DFT-r2SCAN run on CuSrP2O7 (P21/c) finished: elastic stiffness constant C46 = -17.4 GPa
DFT-r2SCAN run on La3Mg7Rh4 (C2/m) finished: elastic stiffness constant C11 = 96.3 GPa, elastic stiffness constant C12 = 64.0 GPa, elastic stiffness constant C13 = 38.1 GPa, elastic stiffness constant C22 = 94.7 GPa, elastic stiffness constant C23 = 55.8 GPa, elastic stiffness constant C33 = 96.3 GPa
DFT-r2SCAN run on Al3Zn2Hf (Cmmm) finished: elastic stiffness constant C44 = 84.9 GPa, elastic stiffness constant C55 = 81.7 GPa, elastic stiffness constant C66 = 77.7 GPa
DFT-r2SCAN run on BaAg2PdF6 (C2/m) finished: elastic stiffness constant C46 = -6.2 GPa
r²SCAN and PBEsol+U run on Cu2FeSiSe4 (I-42m) finished: elastic stiffness constant C11 = 96.1 GPa, elastic stiffness constant C12 = 64.5 GPa, elastic stiffness constant C13 = 57.8 GPa, elastic stiffness constant C33 = 93.8 GPa, elastic stiffness constant C44 = 38.2 GPa, elastic stiffness constant C66 = 42.8 GPa
DFT-r2SCAN run on Y2Ir3PdGa4 (P-4m2) finished: elastic stiffness constant C11 = 175 GPa, elastic stiffness constant C12 = 122 GPa, elastic stiffness constant C13 = 140 GPa, elastic stiffness constant C33 = 194 GPa, elastic stiffness constant C44 = 33.4 GPa, elastic stiffness constant C66 = 44.3 GPa
DFT-r2SCAN run on NbFe2Ge (Fm-3m) finished: elastic stiffness constant C11 = 270 GPa, elastic stiffness constant C12 = 128 GPa, elastic stiffness constant C44 = 105 GPa
DFT-r2SCAN run on Zn4Hf3Mg (Pmmm) finished: elastic stiffness constant C44 = 22.0 GPa, elastic stiffness constant C55 = 53.7 GPa, elastic stiffness constant C66 = 88.6 GPa
DFT-r2SCAN run on SrP2 (P21/c) finished: elastic stiffness constant C44 = 25.3 GPa, elastic stiffness constant C55 = 28.2 GPa, elastic stiffness constant C66 = 32.7 GPa, elastic stiffness constant C15 = 7.2 GPa, elastic stiffness constant C25 = 0.3 GPa, elastic stiffness constant C35 = -2.9 GPa
DFT-r2SCAN run on Zn4MnS5 (P3m1) finished: elastic stiffness constant C11 = 116 GPa, elastic stiffness constant C12 = 54.9 GPa, elastic stiffness constant C13 = 46.2 GPa, elastic stiffness constant C33 = 142 GPa, elastic stiffness constant C44 = 25.0 GPa, elastic stiffness constant C14 = 0.2 GPa
DFT-r2SCAN run on SnMgSe2 (R-3m) finished: elastic stiffness constant C11 = 96.3 GPa, elastic stiffness constant C12 = 37.4 GPa, elastic stiffness constant C13 = 42.1 GPa, elastic stiffness constant C33 = 97.1 GPa, elastic stiffness constant C44 = 38.4 GPa, elastic stiffness constant C14 = 7.6 GPa
r²SCAN+rVV10 run on (C4H6O2N2)(C2H2O4)·2H2O (P-1) finished: elastic stiffness constant C24 = -10.3 GPa, elastic stiffness constant C25 = 0.1 GPa, elastic stiffness constant C26 = 1.1 GPa, elastic stiffness constant C34 = -1.6 GPa, elastic stiffness constant C35 = -0.3 GPa, elastic stiffness constant C36 = -0.4 GPa
DFT-r2SCAN run on ScNi6As4 (P-6m2) finished: elastic stiffness constant C11 = 233 GPa, elastic stiffness constant C12 = 129 GPa, elastic stiffness constant C13 = 117 GPa, elastic stiffness constant C33 = 244 GPa, elastic stiffness constant C44 = 48.8 GPa
DFT-r2SCAN run on In2Ni3Se2 shandite finished: elastic stiffness constant C11 = 124 GPa, elastic stiffness constant C12 = 59.6 GPa, elastic stiffness constant C13 = 54.5 GPa, elastic stiffness constant C33 = 138 GPa, elastic stiffness constant C44 = 42.5 GPa, elastic stiffness constant C14 = -15.9 GPa
r²SCAN+rVV10 and r²SCAN run on HoCsSiS4 (P212121) finished: elastic stiffness constant C44 = 12.0 GPa, elastic stiffness constant C55 = 7.0 GPa, elastic stiffness constant C66 = 17.5 GPa
r²SCAN+rVV10 run on MnC6N2H4Br2 (P21) finished: elastic stiffness constant C44 = 17.1 GPa, elastic stiffness constant C55 = 3.0 GPa, elastic stiffness constant C66 = 3.8 GPa, elastic stiffness constant C15 = 0.2 GPa, elastic stiffness constant C25 = -0.5 GPa, elastic stiffness constant C35 = -0.9 GPa
DFT-r2SCAN run on PtRhTi (P63/mmc) finished: elastic stiffness constant C11 = 356 GPa, elastic stiffness constant C12 = 215 GPa, elastic stiffness constant C13 = 146 GPa, elastic stiffness constant C33 = 387 GPa, elastic stiffness constant C44 = 34.1 GPa
r²SCAN+rVV10 and r²SCAN run on ordered CuGaTe1.5Se0.5 (C2) finished: elastic stiffness constant C46 = -0.3 GPa
r²SCAN+rVV10 run on Y2BaSe4 (Pnma) finished: elastic stiffness constant C44 = 36.4 GPa, elastic stiffness constant C55 = 24.5 GPa, elastic stiffness constant C66 = 30.3 GPa
r²SCAN+rVV10 run on C16H10CdCl2N10S2 (P-1) finished: elastic stiffness constant C45 = 5.1 GPa, elastic stiffness constant C46 = 0.5 GPa, elastic stiffness constant C56 = -0.8 GPa
DFT-r2SCAN run on kieserite-type MgSeO4·H2O finished: elastic stiffness constant C46 = 6.0 GPa
DFT-r2SCAN run on ordered Hf0.5Zr2.5C2 (C2/m) finished: elastic stiffness constant C11 = 338 GPa, elastic stiffness constant C12 = 90.3 GPa, elastic stiffness constant C13 = 82.5 GPa, elastic stiffness constant C22 = 353 GPa, elastic stiffness constant C23 = 80.7 GPa, elastic stiffness constant C33 = 289 GPa
DFT-r2SCAN run on Tb2CuGe4O12 (P-1) finished: elastic stiffness constant C24 = -19.7 GPa, elastic stiffness constant C25 = -9.6 GPa, elastic stiffness constant C26 = -2.0 GPa, elastic stiffness constant C34 = -24.3 GPa, elastic stiffness constant C35 = -8.8 GPa, elastic stiffness constant C36 = -37.9 GPa
r²SCAN+rVV10 run on C22H16CoN14S2 (P-1) finished: elastic stiffness constant C11 = 17.6 GPa, elastic stiffness constant C12 = 12.2 GPa, elastic stiffness constant C13 = 13.2 GPa, elastic stiffness constant C22 = 34.3 GPa, elastic stiffness constant C23 = 25.0 GPa, elastic stiffness constant C33 = 59.9 GPa
r²SCAN+rVV10 run on HfIn2F6 (P-3m1) (remark: elastically unstable) finished: elastic stiffness constant C11 = 23.7 GPa, elastic stiffness constant C12 = 26.5 GPa, elastic stiffness constant C13 = 6.5 GPa, elastic stiffness constant C33 = 17.9 GPa, elastic stiffness constant C44 = 22.2 GPa, elastic stiffness constant C14 = -3.4 GPa
DFT-r2SCAN run on OsCsC3O3Cl3 (P21/c) finished: elastic stiffness constant C11 = 12.8 GPa, elastic stiffness constant C12 = 4.6 GPa, elastic stiffness constant C13 = 5.0 GPa, elastic stiffness constant C22 = 9.2 GPa, elastic stiffness constant C23 = 6.4 GPa, elastic stiffness constant C33 = 16.4 GPa
DFT-r2SCAN run on InPt2Ba5 (I4/mcm) finished: elastic stiffness constant C11 = 38.1 GPa, elastic stiffness constant C12 = 26.6 GPa, elastic stiffness constant C13 = 18.0 GPa, elastic stiffness constant C33 = 39.4 GPa, elastic stiffness constant C44 = 12.9 GPa, elastic stiffness constant C66 = 10.5 GPa
DFT-r2SCAN run on Hf2Rh6B (Fm-3m) finished: elastic stiffness constant C11 = 379 GPa, elastic stiffness constant C12 = 179 GPa, elastic stiffness constant C44 = 130 GPa
DFT-r2SCAN run on Cu5CaSi2 (Immm) finished: elastic stiffness constant C44 = 18.9 GPa, elastic stiffness constant C55 = 59.6 GPa, elastic stiffness constant C66 = 51.7 GPa
DFT-r2SCAN run on Ba3Au2Zn4 (C2/m) finished: elastic stiffness constant C46 = -1.2 GPa
r²SCAN and HSE06 run on NaNpO2(CO3) (Pmn21) finished: elastic stiffness constant C11 = 199 GPa, elastic stiffness constant C12 = 55.5 GPa, elastic stiffness constant C13 = 8.5 GPa, elastic stiffness constant C22 = 130 GPa, elastic stiffness constant C23 = 20.4 GPa, elastic stiffness constant C33 = 27.2 GPa
DFT-r2SCAN run on AuAgScCa (P4mm) finished: elastic stiffness constant C11 = 95.1 GPa, elastic stiffness constant C12 = 54.9 GPa, elastic stiffness constant C13 = 48.0 GPa, elastic stiffness constant C33 = 99.0 GPa, elastic stiffness constant C44 = 25.0 GPa, elastic stiffness constant C66 = 31.8 GPa